Calculated properties

tetragonal MgSc2Mn (P4/mmm, #123) | DFT (PBEsol) | volume 19 Å3/atom
hexagonal Sc2Al (P63/mmc, #194) | r2SCAN meta-GGA | d(log moment)/d(log volume) 0.74 | bulk modulus under hydrostatic loading 73.1 GPa